{"formula": "trigonal Ag2Au9Al4 intermetallic", "sg": "P-3m1", "xc": "DFT-r2SCAN", "Ag 4d PDOS per atom integrated over occupied states": 9.8, "Ag 4d-band center vs. EF (occupied states) [eV]": -4.63, "Au 5d PDOS per atom integrated over occupied states": 9.7, "Au 5d-band center vs. EF (occupied states) [eV]": -5.17, "Al 3p PDOS per atom integrated over occupied states": 2.5, "Al 3p-band center vs. EF (occupied states) [eV]": -4.16}
{"formula": "orthorhombic AsRhS", "sg": "Pmn21", "xc": "DFT-r2SCAN", "Rh 4d PDOS per atom integrated over occupied states": 8.1, "VBM-referenced center of mass of the occupied Rh 4d partial DOS [eV]": -3.15, "As 4s PDOS per atom integrated over occupied states": 1.6, "VBM-referenced center of mass of the occupied As 4s partial DOS [eV]": -11.41, "As 4p PDOS per atom integrated over occupied states": 3.2, "VBM-referenced center of mass of the occupied As 4p partial DOS [eV]": -4.04}
{"formula": "tetragonal Ra3Nb2S7 (radium niobium sulfide)", "sg": "I4/mmm", "xc": "r2SCAN+rVV10", "Nb 4d PDOS per atom integrated over occupied states": 4.0, "S 3p PDOS per atom integrated over occupied states": 4.9, "S 3p-band center vs. EF (occupied states) [eV]": -3.32}
{"formula": "CaPt5P2", "sg": "Immm", "xc": "DFT-r2SCAN", "Pt 5d PDOS per atom integrated over occupied states": 8.9, "Pt 5d-band center vs. EF (occupied states) [eV]": -3.89, "P 3p PDOS per atom integrated over occupied states": 3.6, "P 3p-band center vs. EF (occupied states) [eV]": -5.91}
{"formula": "orthorhombic KScCl4 (potassium scandium chloride)", "sg": "Pbcn", "xc": "r2SCAN+rVV10", "K 3p PDOS per atom integrated over occupied states": 6.0, "VBM-referenced center of mass of the occupied K 3p partial DOS [eV]": -10.90, "Sc 3d PDOS per atom integrated over occupied states": 1.5, "Cl 3p PDOS per atom integrated over occupied states": 5.5, "VBM-referenced center of mass of the occupied Cl 3p partial DOS [eV]": -1.21}
{"formula": "Ac2O2(SO4)", "sg": "C2/c", "xc": "DFT-r2SCAN", "O 2p PDOS per atom integrated over occupied states": 4.8, "VBM-referenced center of mass of the occupied O 2p partial DOS [eV]": -2.61}
{"formula": "La2SbTe", "sg": "R-3m", "xc": "r2SCAN+rVV10", "La 5d PDOS per atom integrated over occupied states": 2.1, "La 4f PDOS per atom integrated over occupied states": 0.2, "La 4f-band center vs. EF (occupied states) [eV]": -2.03, "Sb 5s PDOS per atom integrated over occupied states": 1.5, "Sb 5s-band center vs. EF (occupied states) [eV]": -9.30, "Sb 5p PDOS per atom integrated over occupied states": 3.7}
{"formula": "monoclinic NiPdTe3 (nickel palladium telluride)", "sg": "Pm", "xc": "DFT-r2SCAN", "Ni 3d PDOS per atom integrated over occupied states": 8.8, "Ni 3d-band center vs. EF (occupied states) [eV]": -2.35, "Pd 4d PDOS per atom integrated over occupied states": 9.2, "Pd 4d-band center vs. EF (occupied states) [eV]": -3.36, "Te 5s PDOS per atom integrated over occupied states": 1.9, "Te 5s-band center vs. EF (occupied states) [eV]": -11.73}
{"formula": "AgTe4Se7", "sg": "Cm", "xc": "r2SCAN+rVV10", "Ag 4d PDOS per atom integrated over occupied states": 9.8, "Ag 4d-band center vs. EF (occupied states) [eV]": -4.20, "Te 5s PDOS per atom integrated over occupied states": 1.9, "Te 5s-band center vs. EF (occupied states) [eV]": -11.85, "Te 5p PDOS per atom integrated over occupied states": 3.5, "Te 5p-band center vs. EF (occupied states) [eV]": -4.37}
{"formula": "AgSbP2S6", "sg": "P-1", "xc": "r2SCAN+rVV10", "Ag 4d PDOS per atom integrated over occupied states": 9.9, "VBM-referenced center of mass of the occupied Ag 4d partial DOS [eV]": -2.95, "Sb 5s PDOS per atom integrated over occupied states": 1.9, "VBM-referenced center of mass of the occupied Sb 5s partial DOS [eV]": -8.29, "Sb 5p PDOS per atom integrated over occupied states": 2.3, "P 3p PDOS per atom integrated over occupied states": 2.9}
{"formula": "La2CdO2S2", "sg": "P42/nmc", "xc": "DFT-r2SCAN", "La 5d PDOS per atom integrated over occupied states": 1.3, "VBM-referenced center of mass of the occupied La 5d partial DOS [eV]": -2.69, "La 4f PDOS per atom integrated over occupied states": 0.2, "VBM-referenced center of mass of the occupied La 4f partial DOS [eV]": -1.80, "Cd 4d PDOS per atom integrated over occupied states": 10, "VBM-referenced center of mass of the occupied Cd 4d partial DOS [eV]": -7.67}
{"formula": "orthorhombic Ge2Mg6Si", "sg": "Immm", "xc": "DFT-r2SCAN", "Ge 4s PDOS per atom integrated over occupied states": 1.7, "VBM-referenced center of mass of the occupied Ge 4s partial DOS [eV]": -8.58, "Ge 4p PDOS per atom integrated over occupied states": 4.7, "VBM-referenced center of mass of the occupied Ge 4p partial DOS [eV]": -2.28, "Si 3p PDOS per atom integrated over occupied states": 4.6, "VBM-referenced center of mass of the occupied Si 3p partial DOS [eV]": -2.31}